DFT results

TiNbTe₄ in No. 12 by r2SCAN+rVV10 => plasma frequency ω_p 3.27 eV, RMS Fermi velocity 4.41 ×10⁵ m/s, ρ_0λ product 21.2 ×10⁻¹⁶ Ω m², plasma frequency along the direction where it is lowest 1.60 eV, highest plasma frequency ω_p in any direction 4.03 eV, ρλ product along the best axis 14.6 ×10⁻¹⁶ Ω m²
La₄OsPtBr₂ in No. 10 by r2SCAN+rVV10 => plasma frequency ω_p 1.95 eV, RMS Fermi velocity 3.61 ×10⁵ m/s, ρ_0λ product 50.0 ×10⁻¹⁶ Ω m², plasma frequency along the direction where it is lowest 0.81 eV, highest plasma frequency ω_p in any direction 2.49 eV, ρλ product along the best axis 32.4 ×10⁻¹⁶ Ω m²
MoRh₆Zn₅ in No. 65 by DFT (r2SCAN) => plasma frequency ω_p 3.22 eV, RMS Fermi velocity 3.98 ×10⁵ m/s, ρ_0λ product 20.9 ×10⁻¹⁶ Ω m², plasma frequency along the direction where it is lowest 2.72 eV, highest plasma frequency ω_p in any direction 3.64 eV, ρλ product along the best axis 17.9 ×10⁻¹⁶ Ω m²
ordered Ni₃Ge₀.₅Si₀.₅ in No. 123 by DFT (r2SCAN) => plasma frequency ω_p 1.92 eV, RMS Fermi velocity 1.62 ×10⁵ m/s, ρ_0λ product 24.8 ×10⁻¹⁶ Ω m², plasma frequency along the direction where it is lowest 1.92 eV, highest plasma frequency ω_p in any direction 1.93 eV, ρλ product along the best axis 24.7 ×10⁻¹⁶ Ω m²
NbMn₂Co₃ in No. 65 by DFT (r2SCAN) => plasma frequency ω_p 2.67 eV, RMS Fermi velocity 3.07 ×10⁵ m/s, ρ_0λ product 23.2 ×10⁻¹⁶ Ω m², plasma frequency along the direction where it is lowest 2.60 eV, highest plasma frequency ω_p in any direction 2.71 eV, ρλ product along the best axis 21.9 ×10⁻¹⁶ Ω m²
Sc₆GaS₄ in No. 63 by DFT (r2SCAN) => plasma frequency ω_p 2.38 eV, RMS Fermi velocity 2.78 ×10⁵ m/s, ρ_0λ product 26.5 ×10⁻¹⁶ Ω m², plasma frequency along the direction where it is lowest 1.91 eV, highest plasma frequency ω_p in any direction 2.65 eV, ρλ product along the best axis 22.3 ×10⁻¹⁶ Ω m²
LaMg₃Ge₂ in No. 12 by DFT (r2SCAN) => plasma frequency ω_p 2.86 eV, RMS Fermi velocity 4.20 ×10⁵ m/s, ρ_0λ product 27.8 ×10⁻¹⁶ Ω m², plasma frequency along the direction where it is lowest 2.43 eV, highest plasma frequency ω_p in any direction 3.29 eV, ρλ product along the best axis 21.6 ×10⁻¹⁶ Ω m²
Ca2Au3Ga4Bi in P-4m2 by DFT (r2SCAN) => plasma frequency ω_p 4.53 eV, RMS Fermi velocity 7.46 ×10⁵ m/s, ρ_0λ product 18.6 ×10⁻¹⁶ Ω m², plasma frequency along the direction where it is lowest 3.31 eV, highest plasma frequency ω_p in any direction 5.03 eV, ρλ product along the best axis 15.1 ×10⁻¹⁶ Ω m²